Calculations on the (021) surface of CoPdPt2O6 (Cmmm) (ending in 2 O over O, from the bulk band edges) with HSE06 hybrid DFT yield a surface electron affinity (EA) of 4.6 eV.

Calculations on the (101) surface of scheelite-type ZrGeO4 (13.3 Å thin film) with LAK yield a surface electron affinity (EA) of 2.3 eV.

Calculations on the (101) surface of monoclinic Zn3Te2Se (Cc) (Zn termination above ZnTe2Se, from the bulk band edges) with r2SCAN+rVV10 yield a surface electron affinity (EA) of 3.8 eV.

With HSE12s, we obtain for a sheet of MnS6F2 (C2/m) (1 layer) (remark: not the ground state) a surface electron affinity (EA) of 3.6 eV.

Calculations on the (110) surface of orthorhombic ordered Mg0.5Zn0.5O (Pna2_1) (ZnO termination above ZnO, from the bulk band edges) with HSE06 hybrid DFT yield a surface electron affinity (EA) of 3.6 eV.

Calculations on the (110) surface of monoclinic Ba3Ga10GeO20 (C2/m) (O termination above BaGa2O2, from the bulk band edges) with HSE06 hybrid DFT yield a surface electron affinity (EA) of 2.3 eV.

With HSE06 hybrid DFT, we obtain for the (100) surface of monoclinic Ba3Er2Cu2PtO10 (C2/m) (ErO2 termination above O, from the bulk band edges) (remark: 4f levels left out) a surface electron affinity (EA) of 1.0 eV.

Calculations on a sheet of AcFBrI (R3m) (3 layers) with HSE06+D3(BJ) (remark: doubtful) yield a surface electron affinity (EA) of 2.7 eV.

Calculations on the (110) surface of Pb3O4 (P42/mbc) (ending in Pb over O, from the bulk band edges) with HSE06 hybrid DFT yield a surface electron affinity (EA) of 3.2 eV.

Calculations on the (0001) surface of rhombohedral CoSn(BO3)2 (R-3) (a half layer of Co termination above BO3, from the bulk band edges) with r2SCAN+U yield a surface electron affinity (EA) of 2.2 eV.

With HSE06 hybrid DFT, we obtain for the (110) surface of kesterite Cu2BeSnSe4 (a half layer of Se termination above Se and CuSn, from the bulk band edges) a surface electron affinity (EA) of 4.4 eV.

With r2SCAN+rVV10, we obtain for the (100) surface of orthorhombic antiperovskite Sr3SiO (10.6 Å thin film) a surface electron affinity (EA) of 1.8 eV.

With r2SCAN+rVV10, we obtain for the (011) surface of orthorhombic CsCuBr3 (C222_1) (a half layer of Br termination above CuBr, from the bulk band edges) a surface electron affinity (EA) of 5.7 eV.

With r2SCAN meta-GGA, we obtain for the (100) surface of cubic BaZrO3 (Pm-3m) (ZrO2 termination above BaO, from the bulk band edges) a surface electron affinity (EA) of 1.9 eV.

Calculations on the (010) surface of Sr5SeS4 (C2/m) (ending in Sr5SeS4 over Sr5SeS4, from the bulk band edges) with HSE06 hybrid DFT yield a surface electron affinity (EA) of 1.9 eV.

With r2SCAN+rVV10, we obtain for a sheet of monoclinic SnPtO4 (C2/m) (1-layer) a surface electron affinity (EA) of 5.2 eV.